Zn2TeSe in P-4m2, #115, calculated at 300 K | r2SCAN+rVV10 | frequency below which heat is carried (50%): 39 cm-1 | frequency below which heat is carried (90%): 88 cm-1
ThGe2 in Cmcm, #63 | DFT (r2SCAN) | interband ε2 (3 eV): 15 | interband ε2 (5 eV): 10
Sc3Fe2Ru6Ni in R-3m, #166 | PBEsol+DMFT | largest lasting moment of a d shell in the paramagnet: 1.364 μB | largest instantaneous moment of a d shell: 2.163 μB | mass enhancement of the quasiparticles: 2.090
Sr(OH)2 in Pnma, #62, Na substituting for Sr | DD-RSH-CAM (remark: further charges may be stable) | transition level above valence band (0/-1): 2.93 eV | transition level below conduction band (0/-1): 5.63 eV
La2CoSnO6 in P21/c | r2SCAN+U | nearest neighbours (Sn–O): 2.06 Å | nearest neighbours (Co–O): 2.12 Å | nearest neighbours (La–O): 2.40 Å
gamma′-Ni3Al in Pm-3m, #221 | DFT (r2SCAN) | reflectance (450 nm): 61 % | reflectance (550 nm): 66 % | reflectance (633 nm): 67 % | reflectance (650 nm): 68 %
MgMnGa2 in P4/mmm, #123 | DFT (r2SCAN) | interband ε2 (3 eV): 20 | interband ε2 (5 eV): 6.5
BaCu2Ga2 in I4/mmm, #139 | vdW-DF-cx | formation energy: -0.22 eV/atom
LaNiPdSbAs in P4/nmm, #129 | DFT (r2SCAN) | resistivity times mean free path along worst axis: 27.3 ×10⁻¹⁶ Ω m²
Y3PdCu2 in Cmmm | DFT (r2SCAN) | bulk modulus: 81 GPa
LaYO3 in Ibca, #73, p-type conduction | HSE06 with spin–orbit coupling (remark: The holes are so heavy that they may hop rather than move in bands, which the calculation assumes) | Seebeck coefficient at 900 K (doping 1e+18 per cm³): 845 μV/K | Seebeck coefficient at 900 K (doping 1e+19 per cm³): 647 μV/K | Seebeck coefficient at 900 K (doping 1e+20 per cm³): 449 μV/K | Seebeck coefficient at 900 K (doping 1e+21 per cm³): 252 μV/K
Ge2SeS in Pmc21, #26 | r2SCAN with spin–orbit coupling (remark: The undoped crystal's own electrons and holes change the coefficient by 10 μV/K or more up to 10¹⁸ per cm³ at 900 K, and the second set's often at heavier doping and lower temperature too. Those values hang on the gap, and on giving electrons and holes the same relaxation time. r2SCAN usually makes a gap too narrow. HSE06 gives these bands a gap of 1.51 eV) | undoped conductivity over relaxation time (600 K): 7.3e-05 ×10¹⁸ per Ω m s | undoped conductivity over relaxation time (900 K): 0.0082 ×10¹⁸ per Ω m s
TiCoPtGa in I-4m2, at 4 GPa | TM | volume: 13.2 Å³/atom
alpha-Si3N4 in P31c, As on Si's site, site 6c at 0.08 0.51 0 | r2SCAN with HSE06 band edges (remark: further charges may be stable) | zero phonon line (electron capture at charge 0): 3.16 eV | relaxation energy (electron capture at charge 0): 2.04 eV | mean phonon energy (electron capture at charge 0): 62 meV | classical barrier to nonradiative capture (electron capture at charge 0): 0.16 eV | emission peak if radiative (electron capture at charge 0): 1.13 eV | emission width at 300 K (electron capture at charge 0): 0.92 eV
ZnGa4Sn in C2/m, #12 | DFT (r2SCAN) | volume: 20.0 Å³/atom
CaMg2Al2 in I4/mmm, #139 | DFT (r2SCAN) | width of hyperbolic range: 0.00 eV | mean interband ε2 from 800 to 2500 nm: 25